First-principles data

- monoclinic CoNi₅ (C2/m), under biaxial strain of +2% in the (001) plane, other dimensions fixed: optB88-vdW theoretical band-gap energy 0.00 eV
- orthorhombic ScZrPt₂ (Amm2): r2SCAN Sc-site Vzz 1.09 ×10²¹ V/m², asymmetry parameter of the electric field gradient at Sc 0.56, unsigned quadrupole coupling constant (QCC) of Sc 5.80 MHz, highest nuclear quadrupole resonance frequency of scandium 1.20 MHz, Zr-site Vzz -0.45 ×10²¹ V/m²
- trigonal Cu₂MnSbO₄ (P-3m1): r2SCAN+U magnetization 0.42 T, degree of spin polarisation at the Fermi energy 78 %
- orthorhombic ordered Cs₀.₅Rb₀.₅S (Imm2): TPSS theoretical band-gap energy 2.14 eV
- monoclinic Ti₅Ta₂Nb₅ (C2/m): r2SCAN cell volume per atom 17.7 Å^3/atom
- tetragonal ordered Mg₂.₅Zn₀.₅Pd₂ (P4/mmm): r2SCAN 11 component of the elastic stiffness tensor in Voigt notation 106 GPa, 12 component of the elastic stiffness tensor in Voigt notation 93.6 GPa, 13 component of the elastic stiffness tensor in Voigt notation 72.8 GPa, 33 component of the elastic stiffness tensor in Voigt notation 125 GPa, 44 component of the elastic stiffness tensor in Voigt notation 62.7 GPa, 66 component of the elastic stiffness tensor in Voigt notation 62.0 GPa
- La2Ni4PtSb3 (P-4m2): r2SCAN 5d-projected electron count per La site in the occupied bands 2.3, centre of gravity of the occupied La 5d states with respect to the Fermi energy -2.66 eV, 4f-projected electron count per La site in the occupied bands 0.2, centre of gravity of the occupied La 4f states with respect to the Fermi energy -1.86 eV, 3d-projected electron count per Ni site in the occupied bands 8.9, centre of gravity of the occupied Ni 3d states with respect to the Fermi energy -1.72 eV
- ScRh3Si7 (R-3c), dilute B solute on Si's site: r2SCAN (remark: with a chemical potential of 0.0 eV for the replaced atom) enthalpy of solution from the pure element 1.08 eV
- rhombohedral ordered Mg₀.₂Cd₀.₈Se₀.₄Te₀.₆ (R3m): PET-OMat-S (machine-learned potential) frequency of the lowest Γ-point optical mode (negative values denote imaginary frequencies) 21.71 cm⁻¹
- Ba2B2O5 (P21/c): r2SCAN formation energy per atom -2.97 eV atom⁻¹
- rhombohedral hafnium disulfide (R-3m), interstitial H, under the most favorable growth conditions for the defect: r2SCAN+rVV10 with HSE06 band edges (remark: further charges may be stable) formation energy in the +1 charge state with the Fermi level at the valence band maximum -0.03 eV, formation energy in the -1 charge state with the Fermi level at the valence band maximum 3.38 eV
- tetragonal Sr₂Pd₄CuP₃ (P-4m2): r2SCAN L* value 75, CIELAB red-green coordinate a* -2, colour coordinate b* 6, CIELAB chroma C* 7